Calculated properties

[PBEsol] AlGa3N2Sb2 in Cm, #8: volume of the unit cell (16 atoms) = 294.3 Å³
[PBEsol] Ru2CoNiAl4 in R-3m: unit cell volume (hexagonal axes, 24 atoms) = 297.7 Å³
[PBEsol] AuScSi in P-6m2, #187: cell volume V = 103.5 Å³, number of atoms in the cell = 6
[r²SCAN] LaWN3 in R3c: unit-cell volume (hexagonal axes) = 389.1 Å³, number of formula units Z = 6
[PET-MAD-S 1.6 (machine-learned potential)] beta-quartz GeO2 in P6222, #180: volume of the unit cell = 147.6 Å³, number of formula units Z = 3
[PET-MAD-S 1.6 (machine-learned potential)] La3Pb2Ga in P-3m1: unit cell volume = 185.9 Å³, number of formula units Z = 1
[HSE06] NiPdGe in P4/nmm, #129: volume of the unit cell = 80.27 Å³, number of atoms in the cell = 6
[r²SCAN+rVV10] TiSe3 in P21/m: cell volume V (Z = 2) = 174.4 Å³, volume per atom = 21.80 Å³
[r²SCAN] SnZnSrSe4 in I222, #23: volume of the conventional unit cell (14 atoms) = 396.1 Å³
[r²SCAN] ordered Cd0.25Hg0.75Se in P-43m, #215: unit-cell volume = 236.0 Å³, number of atoms in the cell = 8, volume per atom = 29.50 Å³
[PBEsol] CaMg2As2 in P-3m1: volume of the unit cell = 114.7 Å³, number of formula units Z = 1
[r²SCAN+rVV10] BaSbS2F in Pmn21: unit cell volume = 247.7 Å³, number of formula units Z = 2
[r²SCAN] InSc2LaN4 in I4/mmm, #139: cell volume = 220.4 Å³, number of atoms in the cell = 16, volume per atom = 13.78 Å³
[PBEsol] RbAsS2 in Cc, #9: conventional cell volume (Z = 4) = 502.1 Å³
[HSE06] Sr6As3P in Cm, #8 (remark: doubtful: it relaxed to a cell whose proportions differ from the given one's by over 8%): unit-cell volume = 663.6 Å³, number of formula units Z = 2, volume per atom = 33.18 Å³
[r²SCAN] Ir5Re4B in P-6m2, #187: volume of the conventional unit cell = 135.6 Å³, number of formula units Z = 1